Simulation summary

We ran r²SCAN on iridium-193 Mössbauer spectra of Ir2MnW [No. 139] and found that its isomer shift at Ir nuclei with respect to a metallic Ir absorber is 0.85 mm/s.